Simulation summary

r²SCAN+SOC predicts that holes in LiAlTe2 [I-42d] has a Seebeck coefficient at 300 K (doping 1e+18 per cm³) of 441 μV/K, a Seebeck coefficient at 300 K (doping 1e+19 per cm³) of 256 μV/K, a Seebeck coefficient at 300 K (doping 1e+20 per cm³) of 130 μV/K and a Seebeck coefficient at 300 K (doping 1e+21 per cm³) of 55 μV/K. r²SCAN+rVV10 with HSE06 band edges predicts that PdSe2(001) deposited on SiGe(110) has a valence offset (film less substrate) of 0.36 eV. r²SCAN predicts that Cd2LaMg [No. 225] has a states at the Fermi level of 0.40 per eV per atom. RPA@PBEsol gives Fe2PdPt [No. 123] (remark: doubtful: it includes the strain energy of another functional's geometry) a formation energy of -0.29 eV per atom.